Computed values

Compound & Symmetry & System & Theory & Remark & Result \\
\hline
K3OI & Pm-3m & Tm on K's site & r2SCAN+rVV10 with HSE06 band edges & further charges may be stable; 4f levels left out & E(+/2+) - E_VBM 1.55 eV; E_CBM - E(+/2+) 0.82 eV; E(0/+) - E_VBM 1.84 eV; E_CBM - E(0/+) 0.53 eV \\
As2CaMg2 & P-3m1, no. 164 & lithium atom occupying a calcium lattice site & r2SCAN with HSE06 band edges & - & E(-/0) - E_VBM 0.03 eV; E_CBM - E(-/0) 1.88 eV \\
a-ZnSnO3 & - & carbon atom occupying an oxygen site, mean over sites & r2SCAN meta-GGA & the same calculation in HSE06 failed its lab check; a learned potential made the glass; only 3 of 6 sites gave a value & E(+/2+) - E_VBM 1.91 eV; E(0/+) - E_VBM 1.64 eV \\
Au2BaO8Sr4 & I4/mmm, no. 139 & potassium atom occupying a barium lattice site & r2SCAN with HSE06 band edges & further charges may be stable & E(-/0) - E_VBM 0.58 eV; E_CBM - E(-/0) 2.44 eV \\